First-principles data

crystal	symmetry	theory	result
NiMg30CuO32	P4/mmm, tetragonal	r2SCAN+U	Cu atomic magnetic moment μ(Cu) 0.69 μB; Ni atomic magnetic moment μ(Ni) 1.66 μB
GaCr4C2As	P-6m2, hexagonal	DFT-r2SCAN	Ga atomic magnetic moment μ(Ga) 0.10 μB; As atomic magnetic moment μ(As) -0.13 μB